Computed values

Im-3m Li(100) contact to Pm-3m CsPbF3(100); r²SCAN+rVV10 with HSE06 band edges (remark: this method failed a lab check: a barrier's change between two metals on one substrate); Schottky barrier Φ_n: 0.911 eV; Schottky barrier Φ_p: 1.85 eV
Sc3CuPt [P2/c], 2 + 2 superlattice; HSE06 hybrid DFT; mean density of states in a window of roughly ±0.4 eV centred on E_F: 0.531 states/eV per atom
Hf3AlN [#63], Cd_Hf center (14-fold site), 1 in 18; DFT (PBEsol); mean density of states in a window of roughly ±0.4 eV centred on E_F: 0.516 states/eV per atom
IrRh2Al3 [#123]; r2SCAN meta-GGA; lowest optical phonon frequency at Γ (imaginary shown as negative): 104.6 cm⁻¹
BaInP [P3m1]; r2SCAN meta-GGA (remark: doubtful: two programs disagree under PBEsol); electron band mass: 0.85 m_0
Ba2Pt4AuAs3 [#115]; r2SCAN meta-GGA; N(E_F) including spin-orbit coupling: 0.44 per eV per atom
Hf2W2N3 [#44]; DFT-LDA (remark: doubtful: it includes the strain energy of another functional's geometry); E_form: -1.35 eV per atom
La3Pd2Pt2Ge4 [#71]; r2SCAN meta-GGA; mean Bader basin volume V_Bader of La: 21.7 Å3; mean Bader basin volume V_Bader of Pd: 19.5 Å3; mean Bader basin volume V_Bader of Pt: 26.7 Å3; mean Bader basin volume V_Bader of Ge: 19.5 Å3
Na9GdSi4S12 [#5]; r2SCAN meta-GGA; Θ_CW: -0.18 K
CaGeAs [P4/nmm]; r2SCAN meta-GGA; plasma frequency: 4.23 eV; Fermi-surface rms average of v_F: 8.03 ×10⁵ m/s; product of electrical resistivity ρ and carrier mean free path λ: 23.7 ×10⁻¹⁶ Ω m²; ω_p,min: 2.58 eV; max. plasma freq.: 4.85 eV; electrical resistivity times electron mean free path (ρ·λ) for transport along the best axis: 19.1 ×10⁻¹⁶ Ω m²
NbFe9Al2 [#123]; r2SCAN meta-GGA; plasma frequency: 2.96 eV; Fermi-surface rms average of v_F: 3.29 ×10⁵ m/s; product of electrical resistivity ρ and carrier mean free path λ: 21.0 ×10⁻¹⁶ Ω m²; ω_p,min: 2.38 eV; max. plasma freq.: 3.22 eV; electrical resistivity times electron mean free path (ρ·λ) for transport along the best axis: 17.8 ×10⁻¹⁶ Ω m²
full-Heusler Co2MnSn, (1 1 1) face, Mn-terminated, with Co beneath; r2SCAN meta-GGA; electron work function: 4.14 eV
Sr2Pt9Al16 [Immm]; r2SCAN meta-GGA; volume: 17.0 Å³ per atom
Al [#225]; vdW-DF2; elastic stiffness c33: 84.2 GPa; elastic stiffness c44: 20.0 GPa; elastic stiffness c66: 20.0 GPa [experiment: C44 28 GPa (fcc)]
Sr2RhTaO6 [#87], Rh_Sr center; DD-RSH-CAM; trap level E_t − E_v (1+/0): 1.52 eV; trap depth E_c − E_t (1+/0): 2.70 eV; trap level E_t − E_v (2−/3−): 4.10 eV; trap depth E_c − E_t (2−/3−): 0.12 eV
Cu2MgO4 [#88]; r2SCAN meta-GGA; wavenumber of the most intense infrared band: 674 cm⁻¹; absolute infrared intensity of the most intense band: 673 km/mol; total infrared absorption intensity: 2651 km/mol; ω_LO,max: 708 cm⁻¹
Zr6PtZn [#139]; r2SCAN meta-GGA; volume-specific absorption cross-section σ_abs/V of a small sphere in H₂O (400–700 nm): 17 μm²/μm³; volume-specific absorption cross-section σ_abs/V of a small sphere in H₂O (700–1350 nm): 3.7 μm²/μm³
Au2SnSTe2 [#156]; rev-vdW-DF2; lowest optical phonon frequency at Γ (imaginary shown as negative): -83.06 cm⁻¹
YScMn2Si2 [P4mm]; r2SCAN meta-GGA; Im ε_inter at ħω = 0.5 eV: 28; Im ε_inter at ħω = 0.75 eV: 25; Im ε_inter at ħω = 1 eV: 29; Im ε_inter at ħω = 1.25 eV: 24; Im ε_inter at ħω = 1.5 eV: 23; Im ε_inter at ħω = 2 eV: 17
CuGaSeTe [#24], +2.4% biaxial strain in the (100) plane, other dimensions held; PET-OMat-S+D3(BJ) (machine-learned potential); lowest optical phonon frequency at Γ (imaginary shown as negative): 53.72 cm⁻¹
Fd-3m Si(100) with a Fm-3m RbF(100) overlayer, fit 2; r²SCAN+rVV10; ideal work of separation (W_sep): 0.481 J/m²; shortest distance across the interface: 1.71 Å; interface dipole Δ: -2.46 eV
CaPdPt2O6 [Cmmm], at 600 K; r2SCAN meta-GGA; 50% quantile of the κ_L-weighted phonon frequency distribution: 76 cm⁻¹; 90% quantile of the κ_L-weighted phonon frequency distribution: 187 cm⁻¹
KSbBr4 [#15]; r²SCAN+rVV10; electron band mass: 1.80 m_0
Mn2WCo3Pt3Ni3 [P-1]; MACE-MPA-0 (machine-learned potential); volume: 13.0 Å³ per atom